{"compound": "SnGa₄Ba₄Se₁₂", "space_group": "#114", "method": "RPBE", "unit cell volume [Å³]": 1342, "number of formula units Z": 2, "volume per atom [Å³]": 31.95}
{"compound": "ZnMgO₂", "space_group": "#26", "method": "WC", "unit cell volume [Å³]": 95.72, "number of formula units Z": 2}
{"compound": "LaLiBi2", "space_group": "P4/nmm", "method": "HSE06", "unit cell volume (Z = 2) [Å³]": 224.5}
{"compound": "AlGe2N3", "space_group": "Cc", "method": "r2SCAN", "unit cell volume [Å³]": 296.4, "number of formula units Z": 4}
{"compound": "BaLaScRuSiO3", "space_group": "P4/nmm", "method": "r2SCAN", "unit cell volume [Å³]": 266.7, "number of atoms in the cell": 16, "volume per atom [Å³]": 16.67}
{"compound": "Hf5Ni3", "space_group": "P4/mmm", "method": "r2SCAN", "volume of the conventional unit cell (Z = 1) [Å³]": 138.9, "volume per atom [Å³]": 17.36}
{"compound": "SnGe", "space_group": "C2/m", "method": "PET-OMat-S (machine-learned potential)", "unit cell volume [Å³]": 190.8, "number of formula units Z": 4}
{"compound": "Al₂CuTi₃", "space_group": "#156", "method": "EAM (force field)", "cell volume (6 atoms) [Å³]": 100.6}
{"compound": "GaIrSr₂N", "space_group": "#123", "method": "optPBE-vdW", "volume of the unit cell [Å³]": 114.3, "number of formula units Z": 1}
{"compound": "Al₂Pt₂CoCrTi₂", "space_group": "#47", "method": "PET-OMat-S (machine-learned potential)", "unit cell volume (Z = 1) [Å³]": 113.1}
{"compound": "In₅C₃As", "space_group": "#186", "method": "SevenNet-0 (machine-learned potential)", "unit-cell volume (18 atoms) [Å³]": 344.5, "volume per atom [Å³]": 19.14}
{"compound": "TiVO3", "space_group": "C2/m", "method": "r2SCAN+U", "cell volume [Å³]": 218.0, "number of formula units Z": 4, "volume per atom [Å³]": 10.90}
{"compound": "GaPtNb₆", "space_group": "#200", "method": "LDA", "cell volume V (Z = 1) [Å³]": 131.3}
{"compound": "AlCo₂Si₃", "space_group": "#224", "method": "r2SCAN", "cell volume [Å³]": 155.9, "number of atoms in the cell": 12}
{"compound": "Ta₃Hf", "space_group": "#123", "method": "SevenNet-0 (machine-learned potential)", "cell volume (4 atoms) [Å³]": 76.34}
{"compound": "Si₅C₂Sn₃", "space_group": "#8", "method": "SevenNet-0 (machine-learned potential)", "volume of the conventional unit cell [Å³]": 405.0, "number of formula units Z": 2}
{"compound": "CaSbO2I", "space_group": "Cmcm", "method": "PBEsol", "unit cell volume [Å³]": 397.6, "number of formula units Z": 4}
{"compound": "Ag₂CaGeSi", "space_group": "#107", "method": "BLYP", "unit cell volume (10 atoms) [Å³]": 215.6}
{"compound": "FeCeSrBaO₆", "space_group": "#119", "method": "r2SCAN", "unit cell volume [Å³]": 285.2, "number of atoms in the cell": 20}
{"compound": "Mg4Hf4CuAg3Zn4", "space_group": "P-43m", "method": "PBEsol", "unit cell volume (Z = 1) [Å³]": 274.5}
{"compound": "InPt₂Tb", "space_group": "#194", "method": "PET-OMat-S (machine-learned potential)", "cell volume (8 atoms) [Å³]": 165.7, "volume per atom [Å³]": 20.72}
{"compound": "Ni5PdB6", "space_group": "Cm", "method": "PET-OMat-S (machine-learned potential)", "unit cell volume [Å³]": 222.9, "number of atoms in the cell": 24}
{"compound": "β-Si₃N₄", "method": "PBE", "conventional cell volume (Z = 2) [Å³]": 148.8, "volume per atom [Å³]": 10.63}
{"compound": "Mg3ZrCu4", "space_group": "R-3m", "method": "MACE-MPA-0 (machine-learned potential)", "unit cell volume (hexagonal axes) [Å³]": 386.5, "number of formula units Z": 3, "volume per atom [Å³]": 16.10}